{"compound": "Ca5GeSe6", "space_group": "C2/m", "method": "r²SCAN+rVV10", "EFG V_zz (Ge) [×10²¹ V/m²]": -0.144, "EFG asymmetry (Ge)": 0.21, "size of the Ge NMR quadrupolar coupling C_Q [MHz]": 0.683, "Ge NQR frequency ν_NQR (highest line) [MHz]": 0.113}
{"compound": "CdI2-type vanadium(II) chloride", "space_group": "P-3m1", "method": "r²SCAN+U+rVV10", "EFG V_zz (V) [×10²¹ V/m²]": -0.169, "EFG asymmetry (V)": 0.50, "size of the V NMR quadrupolar coupling C_Q [MHz]": 0.212, "V NQR frequency ν_NQR (highest line) [MHz]": 0.044, "EFG V_zz (Cl) [×10²¹ V/m²]": -2.04, "EFG asymmetry (Cl)": 0.26}
{"compound": "Sr3CdIrO6 (strontium cadmium iridium oxide)", "space_group": "R-3c", "method": "r²SCAN", "EFG V_zz (O) [×10²¹ V/m²]": 7.39, "EFG asymmetry (O)": 0.77, "size of the O NMR quadrupolar coupling C_Q [MHz]": 4.58, "O NQR frequency ν_NQR (highest line) [MHz]": 1.26}
{"compound": "Ba2CrHfO6 (barium chromium hafnium oxide)", "space_group": "I4/mmm", "method": "r²SCAN+U", "EFG V_zz (Ba) [×10²¹ V/m²]": 3.38, "EFG asymmetry (Ba)": 0.00, "size of the Ba NMR quadrupolar coupling C_Q [MHz]": 19.3, "Ba NQR frequency ν_NQR (highest line) [MHz]": 9.65, "EFG V_zz (Cr) [×10²¹ V/m²]": -7.98, "EFG asymmetry (Cr)": 0.00}
{"compound": "Zr-Fe-Ag compound Zr2FeAg", "space_group": "P4/mmm", "method": "r²SCAN", "EFG V_zz (Zr) [×10²¹ V/m²]": 0.31, "EFG asymmetry (Zr)": 0.00, "size of the Zr NMR quadrupolar coupling C_Q [MHz]": 1.31, "Zr NQR frequency ν_NQR (highest line) [MHz]": 0.394, "EFG V_zz (Fe) [×10²¹ V/m²]": 1.14, "EFG asymmetry (Fe)": 0.00}
{"compound": "Ag-Au-In compound Ag4Au3In", "space_group": "C2/m", "method": "r²SCAN", "EFG V_zz (In) [×10²¹ V/m²]": -2.22, "EFG asymmetry (In)": 0.63, "size of the In NMR quadrupolar coupling C_Q [MHz]": 41.5, "In NQR frequency ν_NQR (highest line) [MHz]": 6.68}
{"compound": "SrCaAg2Cl6 (strontium calcium silver chloride)", "space_group": "R3", "method": "r²SCAN+rVV10", "EFG V_zz (Sr) [×10²¹ V/m²]": 1.07, "EFG asymmetry (Sr)": 0.00, "size of the Sr NMR quadrupolar coupling C_Q [MHz]": 7.87, "Sr NQR frequency ν_NQR (highest line) [MHz]": 1.31, "EFG V_zz (Ca) [×10²¹ V/m²]": 0.139, "EFG asymmetry (Ca)": 0.00}
{"compound": "BaSrAg2Se2F2", "space_group": "P4mm", "method": "r²SCAN", "EFG V_zz (Ag) [×10²¹ V/m²]": 1.43, "EFG asymmetry (Ag)": 0.80, "EFG V_zz (Ba) [×10²¹ V/m²]": 1.29, "EFG asymmetry (Ba)": 0.00, "size of the Ba NMR quadrupolar coupling C_Q [MHz]": 7.34, "Ba NQR frequency ν_NQR (highest line) [MHz]": 3.67}
{"compound": "LaYCu2O2S2", "space_group": "P4mm", "method": "r²SCAN", "EFG V_zz (La) [×10²¹ V/m²]": 2.90, "EFG asymmetry (La)": 0.00, "size of the La NMR quadrupolar coupling C_Q [MHz]": 14.4, "La NQR frequency ν_NQR (highest line) [MHz]": 3.09, "EFG V_zz (Y) [×10²¹ V/m²]": 8.61, "EFG asymmetry (Y)": 0.00}
{"compound": "LaY3O6 (lanthanum yttrium oxide)", "space_group": "Ia-3", "method": "r²SCAN", "EFG V_zz (O) [×10²¹ V/m²]": -1.74, "EFG asymmetry (O)": 0.33, "size of the O NMR quadrupolar coupling C_Q [MHz]": 1.08, "O NQR frequency ν_NQR (highest line) [MHz]": 0.316}
{"compound": "CrGd8Te13Cl", "space_group": "Cmc2_1", "method": "r²SCAN+rVV10", "EFG V_zz (Cr) [×10²¹ V/m²]": -1.92, "EFG asymmetry (Cr)": 0.16, "size of the Cr NMR quadrupolar coupling C_Q [MHz]": 6.98, "Cr NQR frequency ν_NQR (highest line) [MHz]": 3.50, "EFG V_zz (Cl) [×10²¹ V/m²]": 3.27, "EFG asymmetry (Cl)": 0.88}
{"compound": "Ir2YGeSi", "space_group": "P4/nmm", "method": "r²SCAN", "EFG V_zz (Si) [×10²¹ V/m²]": -2.50, "EFG asymmetry (Si)": 0.00}
{"compound": "La-Mg-Rh compound La3MgRh", "space_group": "C2/m", "method": "r²SCAN", "EFG V_zz (Mg) [×10²¹ V/m²]": 0.38, "EFG asymmetry (Mg)": 0.95, "size of the Mg NMR quadrupolar coupling C_Q [MHz]": 1.84, "Mg NQR frequency ν_NQR (highest line) [MHz]": 0.490, "EFG V_zz (Rh) [×10²¹ V/m²]": 11.1, "EFG asymmetry (Rh)": 0.63}
{"compound": "Ba2InAlO5 (barium indium aluminum oxide)", "space_group": "P6_3/mmc", "method": "r²SCAN", "EFG V_zz (In) [×10²¹ V/m²]": -2.63, "EFG asymmetry (In)": 0.00, "size of the In NMR quadrupolar coupling C_Q [MHz]": 49.0, "In NQR frequency ν_NQR (highest line) [MHz]": 8.17, "EFG V_zz (Al) [×10²¹ V/m²]": -0.43, "EFG asymmetry (Al)": 0.00}
{"compound": "V-Cr-Fe compound V4CrFe", "space_group": "C2/m", "method": "r²SCAN", "EFG V_zz (Cr) [×10²¹ V/m²]": 2.41, "EFG asymmetry (Cr)": 0.14, "size of the Cr NMR quadrupolar coupling C_Q [MHz]": 8.74, "Cr NQR frequency ν_NQR (highest line) [MHz]": 4.38, "EFG V_zz (Fe) [×10²¹ V/m²]": 2.58, "EFG asymmetry (Fe)": 0.03}
{"compound": "La5Ge2Sb", "space_group": "I4/mcm", "method": "r²SCAN", "EFG V_zz (Ge) [×10²¹ V/m²]": -5.30, "EFG asymmetry (Ge)": 0.66, "size of the Ge NMR quadrupolar coupling C_Q [MHz]": 25.1, "Ge NQR frequency ν_NQR (highest line) [MHz]": 4.03, "EFG V_zz (Sb) [×10²¹ V/m²]": 0.71, "EFG asymmetry (Sb)": 0.00}